PBEsol gives In2GaAs3 in P3m1, No. 156 a cell volume (Z = 1) of 158.4 Å³. PBEsol predicts that AgIn2SbS2 in I-4m2 has a volume of the unit cell (12 atoms) of 326.8 Å³. r2SCAN gives orthorhombic MgGeN2 a unit-cell volume of 187.7 Å³, a number of atoms in the cell of 16 and a volume per atom of 11.73 Å³. MACE-MPA-0 (machine-learned potential) gives MgCdY6In4 in P4/mmm, No. 123 a unit cell volume (12 atoms) of 322.3 Å³ and a volume per atom of 26.86 Å³. r2SCAN predicts that Fe3Si in Fm-3m, No. 225 has a unit cell volume of 177.1 Å³, a number of atoms in the cell of 16 and a volume per atom of 11.07 Å³. PBEsol gives Ga4Al3P3As4 in Imm2, No. 44 a unit-cell volume (28 atoms) of 606.9 Å³ and a volume per atom of 21.67 Å³. PBEsol gives Ti2Co in I4/mcm a conventional cell volume of 172.1 Å³, a number of atoms in the cell of 12 and a volume per atom of 14.34 Å³. r2SCAN+rVV10 predicts that Cd2AsP3 in Pc has a unit cell volume of 288.0 Å³ and a number of formula units Z of 2.